Computed values

crystal; symmetry; system; theory; remark; result
BaCuInSn; R3m; -; TM; doubtful: it includes the strain energy of another functional's geometry; formation energy from the elements -0.33 eV/atom
silver aluminum diselenide; P4₂/m; hole carriers; HSE06+SOC; -; "maximum PF/τ at 300 K 7.6 ×10¹⁰ W/(m K² s); maximum PF/τ at 600 K 18 ×10¹⁰ W/(m K² s); maximum PF/τ at 900 K 26 ×10¹⁰ W/(m K² s)"